crystal; symmetry; system; theory; remark; result
Cu3PSe4; I-42m; point defect N_Se, growth conditions giving the lowest defect formation energy; r2SCAN with HSE06 band edges; -; "formation energy in the 0 charge state with the Fermi level at the valence band maximum 2.23 eV; formation energy in the -1 charge state with the Fermi level at the valence band maximum 2.26 eV"
Ag3SbSe4; Pmn21; point defect Cr_Sb, growth conditions giving the lowest defect formation energy; r2SCAN+rVV10 with HSE06 band edges; -; "formation energy in the +1 charge state with the Fermi level at the valence band maximum 1.19 eV; formation energy in the 0 charge state with the Fermi level at the valence band maximum 1.25 eV; formation energy in the -1 charge state with the Fermi level at the valence band maximum 1.83 eV"
monoclinic Y4Al2O9; -; point defect Cl_O, Wyckoff position 4e (0.19, 0.0, 0.61), at the chemical potential limit most favorable to the defect; r2SCAN with HSE06 band edges; -; "formation energy in the +1 charge state with the Fermi level at the valence band maximum -3.67 eV; formation energy in the -1 charge state with the Fermi level at the valence band maximum 7.24 eV"
zinc blende CdTe; -; point defect Cd_i, growth conditions giving the lowest defect formation energy; r2SCAN+rVV10 with HSE06 band edges; further charges may be stable; "formation energy in the +2 charge state with the Fermi level at the valence band maximum -0.53 eV; formation energy in the +1 charge state with the Fermi level at the valence band maximum 0.66 eV; formation energy in the 0 charge state with the Fermi level at the valence band maximum 1.96 eV"
witherite (BaCO3); Pnma; Na on Ba's site, in the growth that favours it most; r2SCAN with HSE06 band edges; further charges may be stable; formation energy in the -1 charge state with the Fermi level at the valence band maximum 2.76 eV
In2TeSe4; I4/m; point defect V_In, growth conditions giving the lowest defect formation energy; r2SCAN+rVV10 with HSE06 band edges; -; "formation energy in the +3 charge state with the Fermi level at the valence band maximum 2.34 eV; formation energy in the +2 charge state with the Fermi level at the valence band maximum 2.13 eV; formation energy in the +1 charge state with the Fermi level at the valence band maximum 2.07 eV; formation energy in the 0 charge state with the Fermi level at the valence band maximum 2.23 eV; formation energy in the -1 charge state with the Fermi level at the valence band maximum 2.66 eV"
beta-Ga2O3; -; point defect Cl_O, Wyckoff position 4i (0.16, 0, 0.61), at the chemical potential limit that most favours the defect; r2SCAN with HSE06 band edges; further charges may be stable; "formation energy in the +1 charge state with the Fermi level at the valence band maximum -1.84 eV; formation energy in the 0 charge state with the Fermi level at the valence band maximum 2.31 eV"
Mg2Mo3O8; P63mc; point defect H_i, growth conditions giving the lowest defect formation energy; r2SCAN with HSE06 band edges; -; "formation energy in the +1 charge state with the Fermi level at the valence band maximum -0.67 eV; formation energy in the 0 charge state with the Fermi level at the valence band maximum 1.07 eV; formation energy in the -1 charge state with the Fermi level at the valence band maximum 3.70 eV"
Ca2Sb; I4/mmm; O on Sb's site, in the growth that favours it most; r2SCAN+rVV10 with HSE06 band edges; further charges may be stable; "formation energy in the +1 charge state with the Fermi level at the valence band maximum 2.53 eV; formation energy in the -1 charge state with the Fermi level at the valence band maximum 3.48 eV"
Cu3NbSe2S2; Cmm2; point defect N_Se, growth conditions giving the lowest defect formation energy; r2SCAN with HSE06 band edges; further charges may be stable; "formation energy in the 0 charge state with the Fermi level at the valence band maximum 3.42 eV; formation energy in the -1 charge state with the Fermi level at the valence band maximum 3.74 eV"
Ba2AlNbO6; Fm-3m; Mg on Al's site, in the growth that favours it most; r2SCAN with HSE06 band edges; further charges may be stable; formation energy in the -1 charge state with the Fermi level at the valence band maximum 2.24 eV
luzonite-type In0.75Ga0.25As; P-43m; point defect In_Ga, growth conditions giving the lowest defect formation energy; r2SCAN+rVV10 with HSE06 band edges; Its formation energy is below zero at every Fermi level, so either the crystal takes up this defect in bulk, or a competing phase that would limit it isn't listed; formation energy in the 0 charge state with the Fermi level at the valence band maximum -0.12 eV